Computed values

DFT-r2SCAN predicts that Ho5CuS4 (C2/m) has a unit cell volume (Z = 2) of 419.8 Å³.
r²SCAN+rVV10 predicts that rock-salt germanium(II) sulfide has a unit cell volume of 154.9 Å³ and a number of atoms in the cell of 8.
DFT-r2SCAN predicts that Fr2CdSnPo4 (C2) has a unit cell volume of 767.2 Å³ and a number of formula units Z of 2.
rMS-RPBEl predicts that Sr2ScRuO6 (Fm-3m) (remark: not the ground state) has a unit cell volume of 528.6 Å³ and a number of atoms in the cell of 40.